Simulation summary

According to B3LYP, CdCeCsSe₃ [Cmcm] has a spin moment of Ce of 1.00 μB.